[r2SCAN+rVV10] pyrite-type FeTe2 (Pa-3), (001) surface, 9.3 Å film: surface electron affinity = 4.32 eV
[HISS] Na4GaI5 (C2/m), (100) surface, 13.1 Å film: surface electron affinity = 1.94 eV
[r2SCAN] RhPSe (P213, cubic), (110) surface plane, 8.2 Å thick: surface electron affinity = 4.62 eV